With DFT-r2SCAN, we obtain for the thallium palladium sulfide TlPd$_2$S$_3$ [P-3m1] a magnetization M of 0.00 μB per atom.
Calculations on the cesium sodium sulfide CsNaS [P4/nmm] with DFT-r2SCAN yield a magnetization M of 0.00 μB per atom.
Calculations on FeAl3O6 [R-3] with r2SCAN+U (remark: the magnetic order is undecided) yield a magnetization M of 0.50 μB per atom.
Calculations on the bismuth rhodium oxide BiRhO$_4$ [I4$_1$md] with DFT-r2SCAN yield a magnetization M of 0.00 μB per atom.
Calculations on IrPtCo$_2$Cu$_2$ intermetallic [P3m1] (+1.5% axial strain in the [0001] direction) with DFT-PBEsol yield a magnetization M of 0.63 μB per atom.
Calculations on manganese sulfate [I4$_1$/a] with r2SCAN+U yield a magnetization M of 0.00 μB per atom.
Calculations on Ti$_3$Nb$_2$Tc intermetallic [Cmmm] with DFT-r2SCAN yield a magnetization M of 0.00 μB per atom.
With DFT-r2SCAN, we obtain for NiCuSn2 [P-3m1] a magnetization M of 0.00 μB per atom.
With r2SCAN+rVV10, we obtain for the barium mercury arsenide Ba$_2$HgAs$_2$ [I4/mmm] a magnetization M of 0.00 μB per atom.
With DFT-r2SCAN, we obtain for Lu$_3$BO$_6$ [Cmc2$_1$] a magnetization M of 0.00 μB per atom.
Calculations on vanadyl arsenate [P1] with DFT-r2SCAN yield a magnetization M of 0.00 μB per atom.
Calculations on Na2MgSiS4 [I-4] with DFT-r2SCAN yield a magnetization M of 0.00 μB per atom.
Calculations on niobium tetraiodide [Cmc2$_1$] with r2SCAN+D4 yield a magnetization M of 0.00 μB per atom.
Calculations on Mn3YO6 [C2/m, No. 12] with DFT-r2SCAN yield a magnetization M of 0.00 μB per atom.
Calculations on CdZn intermetallic [Pnma] with DFT-r2SCAN yield a magnetization M of 0.00 μB per atom.
Calculations on RaAc$_3$ intermetallic [Pm-3m] with DFT-r2SCAN (remark: the magnetic order is undecided) yield a magnetization M of 0.17 μB per atom.
With DFT-r2SCAN, we obtain for KBiF4 [P21] a magnetization M of 0.00 μB per atom.
Calculations on the calcium iridium zinc silicide Ca$_3$Ir$_2$Zn$_2$Si$_4$ [Immm] with DFT-r2SCAN yield a magnetization M of 0.00 μB per atom.
Calculations on Pd$_2$ClF$_3$ [P-1] with DFT-r2SCAN yield a magnetization M of 0.00 μB per atom.
With DFT-r2SCAN, we obtain for Si$_5$TeO$_{12}$ [C2] a magnetization M of 0.00 μB per atom.
With DFT-r2SCAN, we obtain for potassium hexafluoroantimonate [Ia-3] a magnetization M of 0.00 μB per atom.
Calculations on the copper iron oxide CuFe$_2$O$_6$ [P312] with DFT-r2SCAN yield a magnetization M of 0.00 μB per atom.
Calculations on BaAu2GeSe4 [I222] with DFT-PBE yield a magnetization M of 0.00 μB per atom.
With HSE06+D3, we obtain for Lu2Br2Cl [C2/m] a magnetization M of 0.00 μB per atom.